First-principles data

ordered Al₁.₂₅Ga₀.₇₅O₃ [P1] by PET-MAD-S 1.6 (machine-learned potential) -> enthalpy of mixing ΔH_mix from the Pbcn end members Ga₂O₃ and Al₂O₃ 4.939 meV per atom